DFT results

FrUTaO6 (space group Imma) (no spin) was studied in r²SCAN, where its formation energy equals -3.08 eV per atom.